Q: What does GGA-PBEsol give for Cu6Fe2ZrS8 (space group P-4m2) (remark: not the ground state)?
A: The volume of the conventional unit cell (17 atoms) is 290.9 Å³.

Q: What does HSE06 give for RuNaS₂ (space group #164)?
A: The volume of the conventional unit cell (4 atoms) is 70.66 Å³ and the volume per atom is 17.67 Å³.